Calculations on Al3Ga3N3P2As (P1) (2 + 2 superlattice) with PBEsol yield a density of electronic states g(E) within roughly 0.4 eV on either side of the Fermi level of 0.044 states/eV per atom.
With PBEsol, we obtain for BaCaSrFeO6 (I-4) (remark: doubtful) a density of electronic states g(E) within roughly 0.4 eV on either side of the Fermi level of 0.530 states/eV per atom and a spin polarization P close to the Fermi level of -43.26 %.
With revTPSS, we obtain for BaSb4O6 (P4/mmm) a density of electronic states g(E) within roughly 0.4 eV on either side of the Fermi level of 0.135 states/eV per atom.
Calculations on a neutral calcium vacancy (VCa) in intermetallic Ca2AgIn8 (P4/mmm) (33-atom cell) with HISS yield a density of electronic states g(E) within roughly 0.4 eV on either side of the Fermi level of 0.360 states/eV per atom.
Calculations on Cr4SbP7 (P1) with mTASK yield a density of electronic states g(E) within roughly 0.4 eV on either side of the Fermi level of 0.345 states/eV per atom.
Calculations on a tellurium-for-selenium substitution (TeSe) in titanium selenide (Ti3Se2) (I4/mmm) (1 in 10) with HSE06+D3(BJ) yield a density of electronic states g(E) within roughly 0.4 eV on either side of the Fermi level of 0.383 states/eV per atom.
With optB86b-vdW, we obtain for hafnium ruthenium silicide (Hf2RuSi2) (C2/m) a density of electronic states g(E) within roughly 0.4 eV on either side of the Fermi level of 0.491 states/eV per atom.
Calculations on gold copper silicide (AuCu4Si) (C2/m) with MS-B86bl yield a density of electronic states g(E) within roughly 0.4 eV on either side of the Fermi level of 0.335 states/eV per atom.
Calculations on Co2Ni2GeSi3 (Pm) with LDA yield a density of electronic states g(E) within roughly 0.4 eV on either side of the Fermi level of 0.363 states/eV per atom.
With v2-sregTM, we obtain for scandium ruthenium phosphide (Sc2Ru12P7) (P-6) a density of electronic states g(E) within roughly 0.4 eV on either side of the Fermi level of 0.520 states/eV per atom.
Calculations on a neutral strontium vacancy (VSr) (18-fold site) in strontium platinum antimonide (SrPt5Sb) (P-1) (42-atom cell) with HISS yield a density of electronic states g(E) within roughly 0.4 eV on either side of the Fermi level of 0.430 states/eV per atom.
With PBEsol, we obtain for cesium uranium copper selenide (CsUCuSe3) (Cmcm) (+1% biaxial strain in the (100) plane) a density of electronic states g(E) within roughly 0.4 eV on either side of the Fermi level of 1.006 states/eV per atom, a spin polarization P close to the Fermi level of 98.48 %, a maximum site-projected spin moment of 1.893 μ_B, an E_strain of 1.282 meV per atom and a mean biaxial stress (tension positive) of 0.751 GPa.
With HSE12, we obtain for niobium platinum silicide (Nb2PtSi2) (C2/m) a density of electronic states g(E) within roughly 0.4 eV on either side of the Fermi level of 0.217 states/eV per atom.
With r2SCAN, we obtain for tungsten molybdenum chromium carbide (WMoCrC3) (P3m1) a density of electronic states g(E) within roughly 0.4 eV on either side of the Fermi level of 0.239 states/eV per atom.
With OFR2, we obtain for C9Si7 (P3m1) a density of electronic states g(E) within roughly 0.4 eV on either side of the Fermi level of 0.168 states/eV per atom.
With r2SCAN+SOC, we obtain for intermetallic LaGa6Al (P4/mmm) a density of electronic states g(E) within roughly 0.4 eV on either side of the Fermi level of 0.319 states/eV per atom.
With PBEsol, we obtain for a lanthanum-for-barium substitution (LaBa) (site 1 of 2) in barium aluminum germanide (BaAlGe) (P63/mmc) (1 in 16) a density of electronic states g(E) within roughly 0.4 eV on either side of the Fermi level of 0.504 states/eV per atom.
With vdW-DF2, we obtain for Cu3Sn (Pm-3m) a density of electronic states g(E) within roughly 0.4 eV on either side of the Fermi level of 0.342 states/eV per atom.
Calculations on yttrium platinum borocarbide (I4/mmm) with r2SCAN yield a density of electronic states g(E) within roughly 0.4 eV on either side of the Fermi level of 0.304 states/eV per atom.
Calculations on strontium lanthanum ruthenium oxide (Sr2LaRu3O9) (P-3m1) with r2SCAN+rVV10 yield a density of electronic states g(E) within roughly 0.4 eV on either side of the Fermi level of 0.361 states/eV per atom, a spin polarization P close to the Fermi level of -72.30 % and a maximum site-projected spin moment of 1.094 μ_B.
Calculations on intermetallic V2CrRh5 (Imm2) with r2SCAN+rVV10 (remark: doubtful) yield a density of electronic states g(E) within roughly 0.4 eV on either side of the Fermi level of 0.841 states/eV per atom, a spin polarization P close to the Fermi level of 9.19 %, a maximum site-projected spin moment of 2.644 μ_B and an E − E(Amm2 order, 100% unlike pairs) of 34.10 meV per atom.
Calculations on a mercury-for-gallium substitution (HgGa) (next to 4 Au and 8 Rh) in intermetallic MnRh4AuGa2 (P4/mmm) (1 in 8) with PBEsol yield a density of electronic states g(E) within roughly 0.4 eV on either side of the Fermi level of 0.711 states/eV per atom, a spin polarization P close to the Fermi level of 32.06 %, a total magnetization of the cell of 10.32 μ_B and a maximum site-projected spin moment of 2.917 μ_B.
With LDA, we obtain for 4Hc-tantalum diselenide (+6.75% shear strain between [11-20] and [0001]) a density of electronic states g(E) within roughly 0.4 eV on either side of the Fermi level of 0.685 states/eV per atom.
Calculations on WMoGeSi3 (P4/mmm) with r2SCAN yield a density of electronic states g(E) within roughly 0.4 eV on either side of the Fermi level of 0.105 states/eV per atom.